Simulation summary

Formula  Symmetry  Functional  Result
HgSO₄ (mercury(II) sulfate)  #216  PBE  unit cell volume (24 atoms) 615.7 Å³; volume per atom 25.66 Å³
RhSBr  P3m1  rev-vdW-DF2  unit cell volume 61.41 Å³; number of atoms in the cell 3; volume per atom 20.47 Å³
BePb₄S₅  #166  MACE-MPA-0 (machine-learned potential)  unit cell volume (hexagonal axes) 711.0 Å³; number of atoms in the cell 30
Li₃Ga₂  #166  PBE  unit cell volume (hexagonal axes) 228.7 Å³; number of atoms in the cell 15
BaIn5  P6/mmm  HSE06  unit cell volume 178.0 Å³; number of formula units Z 1
HgCd₃STe₃  #160  TM  unit cell volume (hexagonal axes, 24 atoms) 768.5 Å³
GdMgBO₄  #14  r2SCAN  unit cell volume 312.2 Å³; number of atoms in the cell 28
PN₂H (phosphorus nitride imide)  #19  HSE06  unit cell volume 156.5 Å³; number of atoms in the cell 16
Rb2SrCdSb2  P-4m2  r2SCAN+D4+SOC  unit cell volume 232.2 Å³; number of atoms in the cell 6
MgGa₂As₂  #166  PBE  unit cell volume (hexagonal axes) 329.8 Å³; number of atoms in the cell 15; volume per atom 21.99 Å³
Ba₂V₃HP₆O₂₂  #2  r2SCAN+U  unit cell volume 435.5 Å³; number of atoms in the cell 34
CaGa₂Se₄ (calcium selenogallate)  #111  r2SCAN  unit cell volume 202.7 Å³; number of atoms in the cell 7; volume per atom 28.96 Å³